rhombohedral K₄ZnAs₂ (space group R3̄m, no. 166), at a pressure of 0.5 GPa by HSE06@PBE -> calculated bandgap energy 1.41 eV
orthorhombic VRhGe (space group Pnma, no. 62) by r2SCAN meta-GGA -> calculated bandgap energy 0.00 eV
AlAs (aluminium arsenide), -0.8% equibiaxial strain in (110) by WC -> calculated bandgap energy 1.22 eV; vs measured: unstrained AlAs (zincblende, F-43m): band gap = 2.13 eV (300 K, indirect)
tetragonal LaRh₂H₄ (space group I4₁/a, no. 88) by r2SCAN meta-GGA -> calculated bandgap energy 0.00 eV
LiCu3S2 (space group C2/m) by HSE06 hybrid DFT -> calculated bandgap energy 1.41 eV
Al3P2As (space group P3m1), +1% uniaxial strain along [0001], other dimensions held by GW (G0W0 from PBE) -> calculated bandgap energy 1.92 eV
tetragonal RuNi (space group P4/mmm, no. 123) by DFT (PBE) -> calculated bandgap energy 0.00 eV
delafossite copper aluminum dioxide (space group R3̄m, no. 166) by WC -> calculated bandgap energy 1.95 eV
hexagonal lanthanum sesquioxide (space group P3̄m1, no. 164), at a pressure of 8 GPa by DFT-LDA -> calculated bandgap energy 3.69 eV; vs measured: La2O3 (P-3m1) at ambient pressure: band gap = 6.0 eV
monoclinic Li₄MgGeO₄ (space group C2/m, no. 12), at a pressure of 2.5 GPa by LAK -> calculated bandgap energy 1.12 eV
trigonal YScInN₃ (space group P3m1, no. 156) by GW (G0W0 from PBE) -> calculated bandgap energy 2.03 eV
cubic ordered Rb₀.₅Na₀.₅MgH₃ (space group Fm3̄m, no. 225) by r2SCAN meta-GGA -> calculated bandgap energy 3.27 eV